Calculated properties

When Hf1 N2 Zn1 in I4̄2d is calculated with DFT-PBEsol, the cell volume (Z = 4) is 213.5 Å³ and the volume per atom is 13.34 Å³.